compound, symmetry, theory, result
AgGa2S3I, Cm, r2SCAN+SOC, unit-cell volume 346.4 Å³; number of formula units Z 2
tetragonal Zn₃P₂, -, DFT-r2SCAN, cell volume (Z = 8) 731.6 Å³
ZrTi₂AgN, P4/mmm, DFT-r2SCAN, volume of the conventional unit cell (5 atoms) 76.95 Å³
Ba₃BN₃, P4/mmm, DFT-HSE06, cell volume 146.8 Å³; number of formula units Z 1; volume per atom 20.98 Å³
Ni2SiO4, Fd-3m, optB86b-vdW, conventional cell volume 525.8 Å³; number of formula units Z 8
In₂GaAlN₄, P3m1, TM, cell volume 105.7 Å³; number of formula units Z 1; volume per atom 13.22 Å³
InGa3As3Bi, Amm2, MACE-MPA-0 (machine-learned potential), cell volume V (Z = 2) 440.7 Å³
K₄MgP₁₄, P2/c, LAK, unit-cell volume 2155 Å³; number of atoms in the cell 76
Tl4InI5, Immm, DFT-HSE06, volume of the conventional unit cell (Z = 2) 892.5 Å³
MgW₂Si₂, P4/mbm, DFT-PBEsol, cell volume (10 atoms) 144.5 Å³
K₂Li₄AsSb, Pmm2, HISS, unit-cell volume 203.6 Å³; number of formula units Z 1; volume per atom 25.45 Å³
Be₂SiGeP₃Sb, P1, MACE-MPA-0 (machine-learned potential), volume of the unit cell 152.0 Å³; number of atoms in the cell 8
Mg₂FeH₆, Fm3̄m, DFT (LDA), unit cell volume (Z = 4) 246.6 Å³
CdHg3MgSe5, Imm2, DFT-r2SCAN, volume of the unit cell 575.7 Å³; number of formula units Z 2
NbInBi, Cc, DFT-PBE, unit cell volume (24 atoms) 578.7 Å³
Ti₂Pt₈Ge, Immm, DFT-r2SCAN, conventional cell volume (Z = 2) 341.7 Å³
Pb₂HfTiO₆, P4mm, DFT-PBEsol, unit cell volume 132.6 Å³; number of atoms in the cell 10
CoGa, R3̄m, DFT-r2SCAN, "unit cell volume (hexagonal axes, Z = 45) 1092 Å³"
NiPt₃Al₈, Pm3̄m, DFT-HSE06, unit cell volume 199.1 Å³; number of atoms in the cell 12
La₃Mn₂O₇, Cmcm, PBE+U, unit cell volume (Z = 4) 669.6 Å³
Y₂PtSi, P2₁/m, DFT-PBEsol, cell volume (Z = 2) 174.5 Å³; volume per atom 21.82 Å³
ScIn₂GaN₄, R3̄m, SevenNet-l3i5 (machine-learned potential), volume of the unit cell (hexagonal axes) 286.2 Å³; number of formula units Z 3
Sc₃Ni₂, P4/mbm, r2SCAN+rVV10, volume of the unit cell (Z = 2) 175.9 Å³; volume per atom 17.59 Å³
Mo₄S₃Te₅, Pm, PET-OMAD-S+D3(BJ) (machine-learned potential), unit cell volume 248.7 Å³; number of formula units Z 1
Ce₅Ga₂Ge, I4/mcm, DFT-r2SCAN, unit cell volume 860.2 Å³; number of formula units Z 4
NaAtF₆, R3̄, DFT-r2SCAN, unit-cell volume (hexagonal axes) 394.8 Å³; number of atoms in the cell 24
CrB-type YSi, -, DFT-PBEsol, unit cell volume 168.5 Å³; number of atoms in the cell 8
Mg₂VAlO₅, Cc, PBE+U, unit cell volume (36 atoms) 391.0 Å³
Sc6P2SbAs3, Cm, PET-OMat-S (machine-learned potential), volume of the unit cell 498.5 Å³; number of formula units Z 2
MgLaPd2, R-3m, SCAN, "volume of the conventional unit cell (hexagonal axes, Z = 3) 259.5 Å³"
Hf₄CoAg, P4/mmm, MACE-MPA-0 (machine-learned potential), unit cell volume (Z = 1) 114.6 Å³; volume per atom 19.10 Å³
TaW2Mo, Cmm2, PET-OMAD-S (machine-learned potential), volume of the conventional unit cell (8 atoms) 128.3 Å³